First-principles data

| Formula | Space group | Theory | Result |
|---|---|---|---|
| Ga2InP2As | I-4m2, No. 119 | r²SCAN | conventional cell volume (Z = 2) 275.8 Å³ |
| ordered Mn2Se2.5S0.5 | C2/m, No. 12 | r²SCAN | cell volume V (20 atoms) 418.8 Å³ |
| SiGe | P-3m1, No. 164 | GGA-PBEsol | unit cell volume 171.5 Å³; number of formula units Z 4 |
| Ni2TlSe2 | I4/mmm | GGA-PBE | cell volume V 206.3 Å³; number of formula units Z 2; volume per atom 20.63 Å³ |
| KBr | F-43m | r2SCAN+D4 | cell volume 396.0 Å³; number of atoms in the cell 8 |
| InBPAs | Pm, No. 6 | PET-OMat-S (machine-learned potential) | volume of the unit cell (Z = 2) 155.2 Å³ |
| In2Y3 | P4/mbm, No. 127 | r²SCAN | cell volume V (Z = 2) 290.1 Å³ |
| AlCuPt2 | P2/m, No. 10 | OFR2 | unit-cell volume 56.12 Å³; number of formula units Z 1; volume per atom 14.03 Å³ |
| Ru2N | R-3m | PET-OMAD-S (machine-learned potential) | unit cell volume (hexagonal axes) 97.17 Å³; number of formula units Z 3 |
| Ga8Ni3Y3 | Immm, No. 71 | GGA-PBEsol | volume of the conventional unit cell (28 atoms) 464.0 Å³ |
| InSc2Mg | Pmmm, No. 47 | HSE | cell volume V 90.80 Å³; number of formula units Z 1 |
| Mo2W5 | C2/m, No. 12 | EAM (force field) | volume of the conventional unit cell 222.3 Å³; number of atoms in the cell 14; volume per atom 15.88 Å³ |
| PtNiW2 | Cmcm, No. 63 | MACE-MPA-0 (machine-learned potential) | unit cell volume (16 atoms) 232.7 Å³ |
| Y2Ba4NaB8O18Cl3 | P4_2nm, No. 102 | r²SCAN | unit cell volume 1079 Å³; number of atoms in the cell 72 |
| marcasite FeTe2 | Pnnm, No. 58 | r²SCAN | unit-cell volume 127.1 Å³; number of atoms in the cell 6; volume per atom 21.19 Å³ |
| OsMn | Pmma, No. 51 | r²SCAN | volume of the unit cell 53.84 Å³; number of atoms in the cell 4; volume per atom 13.46 Å³ |
| CrLiRb2I6 | P-3m1, No. 164 | GGA-PBEsol | volume of the conventional unit cell (Z = 1) 369.4 Å³; volume per atom 36.94 Å³ |
| GeBiGaSe4 | I-4m2, No. 119 | PET-OMat-S (machine-learned potential) | cell volume V (Z = 2) 355.2 Å³; volume per atom 25.37 Å³ |
| GaLiCs2F6 | P-3m1, No. 164 | GGA-PBE | conventional cell volume 182.3 Å³; number of formula units Z 1 |
| TaBaO3 | P4/mmm, No. 123 | r²SCAN | unit cell volume (5 atoms) 68.50 Å³ |
| SnGe2Si6C | Cm, No. 8 | HSE | volume of the unit cell 394.0 Å³; number of formula units Z 2 |
| GaRhYSb3 | Cmce, No. 64 | r2SCAN+rVV10 | unit-cell volume (Z = 8) 1111 Å³ |
| Ga3AlTe6 | P1, No. 1 | PBEsol+D3(BJ) | cell volume V 289.9 Å³; number of formula units Z 1 |
| PaTa | P4/nmm | r²SCAN | unit-cell volume (4 atoms) 84.28 Å³; volume per atom 21.07 Å³ |